With SG4, we obtain for tetragonal Hf3Ru2Cu [P4/mmm] a cell volume V (6 atoms) of 98.92 Å³ and a volume per atom of 16.49 Å³.

With r2SCAN, we obtain for triclinic Zn2SnSiSbAs3 [P1] a cell volume V of 198.2 Å³ and a number of formula units Z of 1.

With rVV10, we obtain for trigonal SnBiSe [P3m1] a cell volume V (Z = 2) of 191.4 Å³.

With r2SCAN, we obtain for trigonal KNpF6 [P-31c] a cell volume V (16 atoms) of 319.7 Å³.

Calculations on trigonal MgLaNi2As2 [P-3m1] with r2SCAN yield a cell volume V (Z = 1) of 103.9 Å³.

Calculations on orthorhombic Ba4FeVO8 [Cmmm] with PBE+U yield a cell volume V of 433.4 Å³, a number of atoms in the cell of 28 and a volume per atom of 15.48 Å³.

Calculations on chalcopyrite silver selenogallate [I-42d] with r2SCAN+D3(BJ) yield a cell volume V of 392.8 Å³ and a number of formula units Z of 4.

With r2SCAN, we obtain for Mg2PdPt6 [P42/mnm] a cell volume V of 275.2 Å³ and a number of formula units Z of 2.

With HSE06+D3(BJ), we obtain for triclinic C4N5Se3 [P-1] a cell volume V (24 atoms) of 344.4 Å³.

Calculations on orthorhombic Y3In5 [Cmcm] with r2SCAN yield a cell volume V of 825.0 Å³ and a number of formula units Z of 4.

With r2SCAN, we obtain for Ga3Al2NP4 [Cm] a cell volume V (Z = 2) of 363.9 Å³.

Calculations on tetragonal lithium aluminium oxide [I-42d] with HSE06 yield a cell volume V of 161.2 Å³, a number of atoms in the cell of 16 and a volume per atom of 10.08 Å³.

Calculations on tetragonal Sr2TiTaSe6 [P4/mmm] with SevenNet-l3i5 (machine-learned potential) yield a cell volume V (Z = 1) of 262.6 Å³.

Calculations on orthorhombic AgMg2AlTe4 [Pmn2_1] with r2SCAN yield a cell volume V (Z = 2) of 517.1 Å³.

Calculations on Sc4ZrHg [P4/mmm] with MACE-MPA-0 (machine-learned potential) yield a cell volume V of 142.9 Å³ and a number of formula units Z of 1.

With PBEsol, we obtain for L21 Co2TiAl a cell volume V (Z = 4) of 191.4 Å³ and a volume per atom of 11.96 Å³.